At the r2SCAN+rVV10, an upper bound level, monoclinic Ag3GeS3Cl (P21) shows a barrier to reversing the polarisation of 100.6 meV per atom.